Calculated properties

| formula | space group | theory | result |
|---|---|---|---|
| ZrIr3 | P63/mmc | r2SCAN | hull distance 58 meV per atom; energy of cohesion 7.51 eV/atom; DOS at EF 0.63 per eV per atom; band-structure Sommerfeld coefficient γ_band 5.88 mJ/(mol K²); calculated density 17.79 g cm⁻³; formation energy per atom including spin-orbit coupling -0.734 eV/atom |
| monoclinic Ti3Ni2Rh2 | C2/m | r2SCAN | hull distance 84 meV per atom; energy of cohesion 5.47 eV/atom; DOS at EF 0.74 per eV per atom; band-structure Sommerfeld coefficient γ_band 12.18 mJ/(mol K²); calculated density 8.11 g cm⁻³ |
| L21 Fe2NbGa | - | r2SCAN | hull distance 91 meV per atom; energy of cohesion 4.79 eV/atom; DOS at EF 0.39 per eV per atom; band-structure Sommerfeld coefficient γ_band 3.68 mJ/(mol K²); calculated density 8.42 g cm⁻³ |
| monoclinic ScZn11Si | C2/m | r2SCAN | hull distance 79 meV per atom; energy of cohesion 2.00 eV/atom; DOS at EF 0.23 per eV per atom; band-structure Sommerfeld coefficient γ_band 7.2 mJ/(mol K²); calculated density 6.85 g cm⁻³ |
| Cr2TiS4 | C2/m | r2SCAN | hull distance 10 meV per atom; energy of cohesion 4.58 eV/atom; DOS at EF 0.17 per eV per atom; band-structure Sommerfeld coefficient γ_band 2.80 mJ/(mol K²); calculated density 3.79 g cm⁻³ |
| PtGe4 | Ccce | r2SCAN | hull distance 163 meV per atom; energy of cohesion 4.28 eV/atom; DOS at EF 0.16 per eV per atom; band-structure Sommerfeld coefficient γ_band 1.90 mJ/(mol K²); calculated density 9.07 g cm⁻³; formation energy per atom including spin-orbit coupling -0.037 eV/atom |
| tetragonal TmZrSb | I4/mmm | r2SCAN | hull distance 0.0 meV per atom; DOS at EF 0.93 per eV per atom; band-structure Sommerfeld coefficient γ_band 6.60 mJ/(mol K²); calculated density 8.57 g cm⁻³; total magnetic moment μ_tot excluding 4f electrons 0.19 μB per formula unit; formation energy per atom including spin-orbit coupling -0.894 eV/atom |
| orthorhombic Y4As3P | Cmmm | r2SCAN | hull distance 4 meV per atom; energy of cohesion 5.39 eV/atom; DOS at EF 0.07 per eV per atom; band-structure Sommerfeld coefficient γ_band 1.44 mJ/(mol K²); calculated density 5.23 g cm⁻³ |
| cubic MgHfNiPt | F-43m | r2SCAN | hull distance 64 meV per atom; energy of cohesion 5.32 eV/atom; DOS at EF 0.46 per eV per atom; band-structure Sommerfeld coefficient γ_band 4.32 mJ/(mol K²); calculated density 11.91 g cm⁻³; formation energy per atom including spin-orbit coupling -0.713 eV/atom |
| trigonal Nb2CSeS | P3m1 | r²SCAN+rVV10 | hull distance 21 meV per atom; energy of cohesion 6.39 eV/atom; DOS at EF 0.22 per eV per atom; band-structure Sommerfeld coefficient γ_band 2.60 mJ/(mol K²); calculated density 6.14 g cm⁻³ |
| tetragonal Ce3BiO4 | P4/mmm | r²SCAN+U | hull distance 2 meV per atom; DOS at EF 0.60 per eV per atom; band-structure Sommerfeld coefficient γ_band 11.28 mJ/(mol K²); calculated density 7.41 g cm⁻³; N(EF) with SOC 0.51 per eV per atom |
| tetragonal FePd12Ag3 | P4/mmm | r2SCAN | hull distance 23 meV per atom; energy of cohesion 3.97 eV/atom; DOS at EF 0.93 per eV per atom; band-structure Sommerfeld coefficient γ_band 35.0 mJ/(mol K²); calculated density 11.32 g cm⁻³ |
| orthorhombic Sc11Mg9Pd4 | Cmmm | r2SCAN | hull distance 2 meV per atom; energy of cohesion 3.53 eV/atom; DOS at EF 0.91 per eV per atom; band-structure Sommerfeld coefficient γ_band 51.6 mJ/(mol K²); calculated density 3.66 g cm⁻³ |
| Y2ZnGa | P4/mmm | r2SCAN | hull distance 42 meV per atom; energy of cohesion 3.67 eV/atom; DOS at EF 0.60 per eV per atom; band-structure Sommerfeld coefficient γ_band 5.64 mJ/(mol K²); calculated density 5.73 g cm⁻³ |
| rhombohedral Hf3ZrNb8 | R3m | r2SCAN | hull distance 59 meV per atom; energy of cohesion 6.30 eV/atom; DOS at EF 1.89 per eV per atom; band-structure Sommerfeld coefficient γ_band 53.4 mJ/(mol K²); calculated density 9.53 g cm⁻³; formation energy per atom including spin-orbit coupling 0.054 eV/atom |
| tetragonal Sc5Au4In | P4/mmm | r2SCAN | hull distance 13 meV per atom; energy of cohesion 4.41 eV/atom; DOS at EF 0.63 per eV per atom; band-structure Sommerfeld coefficient γ_band 14.9 mJ/(mol K²); calculated density 9.36 g cm⁻³; formation energy per atom including spin-orbit coupling -0.817 eV/atom |